| formula | symmetry | theory | energy span from the hole-doping limit to the electron-doping limit [eV] |
|---|---|---|---|
| lithium indium oxide (LiInO$_{2}$) | No. 166 | derived from HSE06, and from the study of doping limits (r²SCAN, against HSE06's band edges) | 1.77 |